## Rb2VTe2S [P-1]
r2SCAN+rVV10 results
Rb 4p electron count per atom (filled states): 6.0
centroid of the occupied Rb 4p PDOS (E_VBM = 0): -11.08 eV
V 3d electron count per atom (filled states): 3.8
centroid of the occupied V 3d PDOS (E_VBM = 0): -1.95 eV
Te 5s electron count per atom (filled states): 1.8
centroid of the occupied Te 5s PDOS (E_VBM = 0): -10.06 eV

## V3O(PO4)3 [P21/m]
r2SCAN+U results
V 3d electron count per atom (filled states): 3.0
centroid of the occupied V 3d PDOS (E_VBM = 0): -3.57 eV
P 3p electron count per atom (filled states): 1.0
centroid of the occupied P 3p PDOS (E_VBM = 0): -6.87 eV
O 2p electron count per atom (filled states): 5.0
centroid of the occupied O 2p PDOS (E_VBM = 0): -4.61 eV

## IrRuMgBa3O9 [P-3m1]
DFT (r2SCAN) results
Ba 5p electron count per atom (filled states): 5.9
centroid of the occupied Ba 5p PDOS (E_VBM = 0): -11.98 eV
Ru 4d electron count per atom (filled states): 5.6
centroid of the occupied Ru 4d PDOS (E_VBM = 0): -4.92 eV
Ir 5d electron count per atom (filled states): 6.4
centroid of the occupied Ir 5d PDOS (E_VBM = 0): -4.66 eV

## K2W3O12Te [P2_1/c]
DFT (r2SCAN) results
Te 5p electron count per atom (filled states): 1.8
centroid of the occupied Te 5p PDOS (E_VBM = 0): -3.79 eV
O 2p electron count per atom (filled states): 4.9
centroid of the occupied O 2p PDOS (E_VBM = 0): -2.54 eV